Calculated properties

Task: estimate the r2SCAN result for Sr2Ag2O3 (P-1).
Answer: magnetic moment 0.00 μB per formula unit

Task: estimate the r2SCAN result for tetragonal NbPd5P (P4/mmm, no. 123).
Answer: magnetic moment 0.30 μB per formula unit

Q: What does r2SCAN give for AcAsTe (Pnma)?
A: The magnetic moment is 0.00 μB per formula unit.

Q: What does r2SCAN give for hexagonal TlScTe2 (P63/mmc, no. 194)?
A: The magnetic moment is 0.00 μB per formula unit.

Q: What does r²SCAN+SOC give for tetragonal CoNiGa2 (P4/mmm, no. 123)?
A: The magnetic moment is 1.12 μB per formula unit.

Q: What does r2SCAN give for orthorhombic Ca7MnN6 (Pbcn, no. 60)?
A: The magnetic moment is 0.00 μB per formula unit.

Task: estimate the r²SCAN+rVV10 result for orthorhombic CdIrTe2Cl (Pca21, no. 29).
Answer: magnetic moment 0.00 μB per formula unit

Task: estimate the LDA result for murdochite-type Ni6MnO8 (remark: not the ground state).
Answer: magnetic moment 0.07 μB per formula unit

Task: estimate the r2SCAN result for monoclinic Yb2LuTaO6 (P21/c, no. 14).
Answer: magnetic moment 0.00 μB per formula unit

Q: What does vdW-DF-cx give for Ga2Se5 (C2/m)?
A: The magnetic moment is 0.00 μB per formula unit.

Q: What does r2SCAN give for orthorhombic CsNbB2O6 (Pmn21, no. 31)?
A: The magnetic moment is 0.00 μB per formula unit.

Task: estimate the r²SCAN+rVV10 result for orthorhombic copper(II) telluride.
Answer: magnetic moment 0.00 μB per formula unit

Q: What does LDA give for cubic Zn6MnO8 (Fm-3m, no. 225) (remark: another spin order may be lower)?
A: The magnetic moment is 3.0 μB per formula unit.

Q: What does r²SCAN+U give for orthorhombic CsMnNpCl6 (Imma, no. 74)?
A: The magnetic moment is 0.00 μB per formula unit.

Task: estimate the r²SCAN+rVV10 result for tetragonal AgGeF5 (I-4, no. 82).
Answer: magnetic moment 0.00 μB per formula unit

Q: What does r2SCAN give for Ba2Hg3S2 (P4/nmm)?
A: The magnetic moment is 0.00 μB per formula unit.